a-Ge38Si14Se33.1S14.9
functional: a learned potential
dens.: 3.797 g/cm³
atom density: 36.610 atoms/nm³
mean number of nearest neighbours per atom: 3.032

orthorhombic Zr4Fe3Rh (space group Pmmm)
functional: r²SCAN
crystallographic density Dx: 7.83 g/cm³

tetragonal Ca2LaGaN (space group P4/mmm)
functional: r²SCAN
crystallographic density Dx: 4.22 g/cm³

tetragonal In4AsSe3 (space group I4/mmm)
functional: r2SCAN+rVV10
crystallographic density Dx: 6.66 g/cm³
energy above the convex hull of competing phases: 80 meV per atom
cohesive energy: 3.22 eV atom⁻¹
D(EF): 0.33 per eV per atom

amorphous 67.9SnO2–19Ga2O3–13.1SiO2 (mol%)
functional: r2SCAN+rVV10
remark: a learned potential made the glass
dens.: 5.783 g/cm³
tensile modulus: 120 GPa
average cation coordination number: 5.32
mean nearest-neighbour bond distance: 1.988 Å
formation energy E_f: -1.93 eV atom⁻¹

monoclinic Cr3Te4
functional: r²SCAN
crystallographic density Dx: 6.30 g/cm³
energy above the convex hull of competing phases: -14 meV per atom
cohesive energy: 3.25 eV atom⁻¹
D(EF): 0.32 per eV per atom

tetragonal SrNi4B4 (space group P42/n)
functional: r²SCAN
crystallographic density Dx: 6.23 g/cm³
energy above the convex hull of competing phases: 112 meV per atom
cohesive energy: 5.30 eV atom⁻¹
D(EF): 0.39 per eV per atom

cubic praseodymium monobismuthide (space group Fm-3m)
functional: r²SCAN
crystallographic density Dx: 8.24 g/cm³
energy above the convex hull of competing phases: -254 meV per atom
D(EF): 0.12 per eV per atom

VSbO4 (space group Pbcn)
functional: r²SCAN
crystallographic density Dx: 4.87 g/cm³
cohesive energy: 5.11 eV atom⁻¹
expt.: VSbO4 (P42/mnm): density 5980 kg/m³

monoclinic MgZr6Al3C8 (space group Pm)
functional: r²SCAN
crystallographic density Dx: 5.51 g/cm³
energy above the convex hull of competing phases: 86 meV per atom
cohesive energy: 6.64 eV atom⁻¹
D(EF): 0.13 per eV per atom

tetragonal AlMo4N5 (space group I-4)
functional: r²SCAN
crystallographic density Dx: 8.13 g/cm³
energy above the convex hull of competing phases: 176 meV per atom
cohesive energy: 5.59 eV atom⁻¹

triclinic MgZr2Te4 (space group P-1)
functional: r²SCAN
crystallographic density Dx: 5.98 g/cm³
energy above the convex hull of competing phases: 41 meV per atom
cohesive energy: 4.19 eV atom⁻¹
D(EF): 0.19 per eV per atom

PtSnSb (space group P213)
functional: r²SCAN
crystallographic density Dx: 10.39 g/cm³
cohesive energy: 4.24 eV atom⁻¹
D(EF): 0.642 per eV per atom

cubic ScFeCo2 (space group Fm-3m)
functional: r²SCAN
crystallographic density Dx: 6.85 g/cm³
energy above the convex hull of competing phases: 72 meV per atom
cohesive energy: 4.72 eV atom⁻¹
D(EF): 0.26 per eV per atom

triclinic Zn2HfGeO6 (space group P-1)
functional: r²SCAN
crystallographic density Dx: 6.76 g/cm³
energy above the convex hull of competing phases: 70 meV per atom
cohesive energy: 5.32 eV atom⁻¹

hexagonal FeRhO3 (space group P63/mmc)
functional: r2SCAN+U
crystallographic density Dx: 6.36 g/cm³
energy above the convex hull of competing phases: 46 meV per atom